GGA-PBEsol run on PbSi2Ge (Cm, no. 8) finished: unit cell volume (Z = 4) = 399.7 Å³